compound, space group, functional, unit cell volume (22 atoms) [Å³], volume per atom [Å³]
yttrium hafnate (Y2Hf2O7), "C2/m, #12", BLYP, 375.2, 17.06